YSc2Se3 [P-3m1] was studied in PBEsol, where its cell volume V (6 atoms) equals 124.8 Å³.

Hf6PdSb [Pm-3] was studied in r²SCAN-L, where its volume of the unit cell equals 165.3 Å³ and its number of atoms in the cell equals 8.

Within r2SCAN, BaPuF6 [C2] is found to have a volume of the conventional unit cell (48 atoms) of 685.9 Å³.

Within vdW-DF2, La2GaSi3 [C2] is found to have a unit cell volume of 290.3 Å³, a number of atoms in the cell of 12 and a volume per atom of 24.19 Å³.

NaGeP [P3m1] was studied in LDA, where its unit-cell volume equals 61.99 Å³ and its number of formula units Z equals 1.

Within SevenNet-l3i5 (machine-learned potential), dhcp Pd [P63/mmc] is found to have a conventional cell volume of 61.99 Å³, a number of atoms in the cell of 4 and a volume per atom of 15.50 Å³.

Within LDA, Li7Au2 [P-31m] is found to have a unit-cell volume of 139.7 Å³, a number of formula units Z of 1 and a volume per atom of 15.52 Å³.

Within MACE-MPA-0+D3(BJ) (machine-learned potential), Bi2Sb6SeS5Te6 [Pm] is found to have a unit cell volume of 566.1 Å³, a number of formula units Z of 1 and a volume per atom of 28.31 Å³.

Within r²SCAN+rVV10, CaBi2I4 [P21/m] is found to have a unit-cell volume (14 atoms) of 577.6 Å³ and a volume per atom of 41.26 Å³.

BaSrZrNbO6 [P3] was studied in r2SCAN, where its unit cell volume (30 atoms) equals 417.3 Å³ and its volume per atom equals 13.91 Å³.

ScCN2F [Cmcm] was studied in PBEsol, where its unit cell volume (20 atoms) equals 207.0 Å³ and its volume per atom equals 10.35 Å³.

Within HSE06, MgZn3S2Se2 [R3m] is found to have a conventional cell volume (hexagonal axes) of 533.0 Å³ and a number of formula units Z of 3.

SnIrS [P21/c] was studied in r²SCAN+rVV10, where its cell volume V (Z = 4) equals 224.2 Å³ and its volume per atom equals 18.68 Å³.

Within PBE, SiGe5 [P3m1] is found to have a cell volume V (6 atoms) of 139.1 Å³ and a volume per atom of 23.18 Å³.

Ba2OS [R-3m] was studied in PBEsol, where its volume of the conventional unit cell (hexagonal axes, Z = 3) equals 307.4 Å³.

PbSnCdSe3 [I4mm] was studied in PET-OMAD-S (machine-learned potential), where its volume of the unit cell equals 309.9 Å³ and its number of atoms in the cell equals 12.

Within SOGGA, MgSnZn3O5 [Imm2] is found to have a unit cell volume of 259.5 Å³ and a number of formula units Z of 2.

Within r2SCAN, TaSi [C2/m] is found to have a conventional cell volume of 752.6 Å³ and a number of formula units Z of 24.

Within r²SCAN+SOC, NaNCSe [R3m] is found to have a unit-cell volume (hexagonal axes) of 257.9 Å³ and a number of atoms in the cell of 12.

Within PBEsol, Sn4GeSe5 [I4] is found to have a volume of the conventional unit cell of 511.9 Å³ and a number of formula units Z of 2.

Within PET-OMat-S (machine-learned potential), cubic Rb2SnI6 is found to have a cell volume V (Z = 4) of 1687 Å³.

SrCaCo2In8 [Pmm2] was studied in PBEsol, where its unit cell volume equals 265.8 Å³, its number of atoms in the cell equals 12 and its volume per atom equals 22.15 Å³.

Within r2SCAN, TaV2H2 [P-6m2] is found to have a volume of the unit cell (Z = 4) of 200.2 Å³.

Al5C3N [P63mc] was studied in PET-MAD-S 1.6 (machine-learned potential), where its unit-cell volume equals 203.7 Å³, its number of atoms in the cell equals 18 and its volume per atom equals 11.32 Å³.